r2SCAN run on tetragonal InIrMg₂ (space group P4/mmm) finished: interband ε2 (0.5 eV) = 39, interband ε2 (0.75 eV) = 55, interband ε2 (1 eV) = 43, interband ε2 (1.25 eV) = 28, interband ε2 (1.5 eV) = 24, interband ε2 (2 eV) = 19
PET-OMat-S (machine-learned potential) run on hexagonal CoHf₆Te₂ (space group P6̄2m) finished: elastic constant C44 = 70.16 GPa, Poisson's ratio (Hill average) = 0.339, longitudinal speed of sound in a polycrystal = 3.695 km/s, transverse speed of sound in a polycrystal = 1.826 km/s, elastic Debye temperature = 222.4 K